In₅Mg₂ [I4/mmm] by DFT (r2SCAN) → real part ε1 of the complex permittivity for 633 nm light -21, optical dielectric constant (imaginary part, 633 nm) 42
Ni3Pd2Se8 [C2/m] by DFT (r2SCAN) → real part ε1 of the complex permittivity for 633 nm light -3.6, optical dielectric constant (imaginary part, 633 nm) 19